First-principles data

formula & symmetry & system & theory & remark & result \\
\hline
Hf3TaO & Pm-3m & +1.5% uniaxial strain along [110] & DFT (PBEsol) & without LO-TO splitting & highest-frequency Γ mode without LO–TO splitting 516 cm⁻¹ \\
FeGaGe & Fddd & - & DFT (r2SCAN) & - & magnetic moment 0.0 μ_B/atom \\
Ca$_{2}$Ga$_{5}$Pt$_{3}$ & Ibam & - & DFT (r2SCAN) & - & ω$_{p}$ 3.03 eV; rms band velocity at the Fermi level 4.62 ×10⁵ m/s; bulk resistivity × electron mean free path 26.7 ×10⁻¹⁶ Ω m²; plasma frequency along the direction where it is lowest 2.40 eV; maximum plasma frequency 3.55 eV; best-axis ρλ 20.5 ×10⁻¹⁶ Ω m² \\
β-Ga2O3 & C2/m & Li on Ga's site next to a vacancy of O & hybrid DFT (HSE06) & - & ε(+1/+2) − E$_{v}$ 0.63 eV; E$_{c}$ − ε(+1/+2) 3.56 eV; ε(0/+1) − E$_{v}$ 0.96 eV; E$_{c}$ − ε(0/+1) 3.22 eV; ε(−2/0) − E$_{v}$ 3.56 eV; E$_{c}$ − ε(−2/0) 0.62 eV \\
Cu$_{2}$LuGdGe$_{2}$ & P3m1 & - & DFT (r2SCAN) & - & 4p orbital population per Ge atom (occupied states) 3.3; centroid of the occupied Ge 4p PDOS (E$_{F}$ = 0) -2.94 eV \\
MoRu$_{2}$Zn & Fm$\bar{3}$m & - & DFT (r2SCAN) & - & bulk modulus 264 GPa \\
K$_{3}$NS$_{2}$O$_{6}$·H$_{2}$O & P$\bar{1}$ & - & DFT (r2SCAN) & - & ratio of bulk to shear moduli (K/G) 2.10; longitudinal sound velocity 4.28 km/s; shear wave velocity 2.31 km/s; Debye sound velocity v$_{D}$ 2.58 km/s; Debye temperature θ$_{D}$ 319 K; κ$_{min}$ 0.86 W/m·K \\
Ni$_{2}$O$_{9}$V$_{4}$ & P$\bar{3}$c1 & - & DFT (r2SCAN) & - & weighted surface energy of the Wulff shape 1.19 J/m²; largest {hkl} Wulff area fraction 25 %; equilibrium crystal shape (ECS) flatness 1.3; elongation of the equilibrium crystal shape 1; ECS sphericity 0.95; nanoparticle formation energy (size 5 nm) -2.174 eV per atom \\